DFT results

[r2SCAN] In₂Pt₂Sr (space group C2/m): Sr-site Vzz = -9.13 ×10²¹ V/m², Sr-site field-gradient asymmetry parameter = 0.84, magnitude of e²qQ/h at the Sr site = 67.3 MHz, highest ν_NQR(Sr) = 10.5 MHz, In-site Vzz = -8.74 ×10²¹ V/m², In-site field-gradient asymmetry parameter = 0.28
[r2SCAN] Co₃HfSc₂ (space group P3̄m1): Hf-site Vzz = -0.36 ×10²¹ V/m², Hf-site field-gradient asymmetry parameter = 0.00, magnitude of e²qQ/h at the Hf site = 28.9 MHz, highest ν_NQR(Hf) = 6.20 MHz
[r2SCAN+U] CoCaK₂F₆ (space group P2/m): Ca-site Vzz = -1.85 ×10²¹ V/m², Ca-site field-gradient asymmetry parameter = 0.04, magnitude of e²qQ/h at the Ca site = 1.83 MHz, highest ν_NQR(Ca) = 0.391 MHz, Co-site Vzz = 9.41 ×10²¹ V/m², Co-site field-gradient asymmetry parameter = 0.20
[r2SCAN] La2ScInO (space group P4/mmm): O-site Vzz = -0.54 ×10²¹ V/m², O-site field-gradient asymmetry parameter = 0.00, magnitude of e²qQ/h at the O site = 0.337 MHz, highest ν_NQR(O) = 0.101 MHz
[r2SCAN] LiYF4 (space group I41/a): F-site Vzz = -3.20 ×10²¹ V/m², F-site field-gradient asymmetry parameter = 0.39
[r2SCAN+rVV10] RbPaPo3 (space group P63/mmc): Rb-site Vzz = 1.91 ×10²¹ V/m², Rb-site field-gradient asymmetry parameter = 0.00, magnitude of e²qQ/h at the Rb site = 6.17 MHz, highest ν_NQR(Rb) = 3.08 MHz, Po-site Vzz = -11.6 ×10²¹ V/m², Po-site field-gradient asymmetry parameter = 0.10
[r2SCAN] LuBaHO₂ (space group P3₂21): Ba-site Vzz = -8.90 ×10²¹ V/m², Ba-site field-gradient asymmetry parameter = 0.52, magnitude of e²qQ/h at the Ba site = 50.8 MHz, highest ν_NQR(Ba) = 26.5 MHz, Lu-site Vzz = -20.1 ×10²¹ V/m², Lu-site field-gradient asymmetry parameter = 0.42
[r2SCAN] Pd₅FeP (space group P4/mmm): Fe-site Vzz = 5.09 ×10²¹ V/m², Fe-site field-gradient asymmetry parameter = 0.00, P-site Vzz = 0.50 ×10²¹ V/m², P-site field-gradient asymmetry parameter = 0.00
[r2SCAN] Al₂ZnAg₃ (space group Pmmn): Zn-site Vzz = -2.30 ×10²¹ V/m², Zn-site field-gradient asymmetry parameter = 0.07, magnitude of e²qQ/h at the Zn site = 6.77 MHz, highest ν_NQR(Zn) = 2.03 MHz, Al-site Vzz = -1.17 ×10²¹ V/m², Al-site field-gradient asymmetry parameter = 0.23
[r2SCAN] Zn₂SrCs₃F₉ (space group P3̄m1): Sr-site Vzz = -1.87 ×10²¹ V/m², Sr-site field-gradient asymmetry parameter = 0.00, magnitude of e²qQ/h at the Sr site = 13.8 MHz, highest ν_NQR(Sr) = 2.30 MHz, Zn-site Vzz = 0.34 ×10²¹ V/m², Zn-site field-gradient asymmetry parameter = 0.00
[r2SCAN+rVV10] C₁₂H₁₄N₂NiO₄ (space group C2/c): N-site Vzz = -6.86 ×10²¹ V/m², N-site field-gradient asymmetry parameter = 0.39, magnitude of e²qQ/h at the N site = 3.39 MHz, highest ν_NQR(N) = 2.88 MHz, Ni-site Vzz = -1.16 ×10²¹ V/m², Ni-site field-gradient asymmetry parameter = 0.01
[r2SCAN] SnAlTi₄C₂ (space group P6̄m2): Al-site Vzz = -4.60 ×10²¹ V/m², Al-site field-gradient asymmetry parameter = 0.00, magnitude of e²qQ/h at the Al site = 16.3 MHz, highest ν_NQR(Al) = 4.89 MHz, Sn-site Vzz = -29.6 ×10²¹ V/m², Sn-site field-gradient asymmetry parameter = 0.00
[r2SCAN] AlGaPdNi (space group P4mm): Ni-site Vzz = -0.06 ×10²¹ V/m², Ni-site field-gradient asymmetry parameter = 0.00, magnitude of e²qQ/h at the Ni site = 0.241 MHz, highest ν_NQR(Ni) = 0.120 MHz, Pd-site Vzz = 0.87 ×10²¹ V/m², Pd-site field-gradient asymmetry parameter = 0.00
[r2SCAN+rVV10] GaSr₂ (space group I4/mmm): Sr-site Vzz = 0.83 ×10²¹ V/m², Sr-site field-gradient asymmetry parameter = 0.00, magnitude of e²qQ/h at the Sr site = 6.14 MHz, highest ν_NQR(Sr) = 1.02 MHz, Ga-site Vzz = -2.01 ×10²¹ V/m², Ga-site field-gradient asymmetry parameter = 0.00
[r2SCAN] Mo₃NaSe₃ (space group P6₃/m): Na-site Vzz = -0.06 ×10²¹ V/m², Na-site field-gradient asymmetry parameter = 0.00, magnitude of e²qQ/h at the Na site = 0.162 MHz, highest ν_NQR(Na) = 0.081 MHz, Mo-site Vzz = -6.53 ×10²¹ V/m², Mo-site field-gradient asymmetry parameter = 0.83
[r2SCAN] AcBa₂TlO₅ (space group Cmc2₁): Tl-site Vzz = -20.1 ×10²¹ V/m², Tl-site field-gradient asymmetry parameter = 0.49, Ac-site Vzz = 27.6 ×10²¹ V/m², Ac-site field-gradient asymmetry parameter = 0.77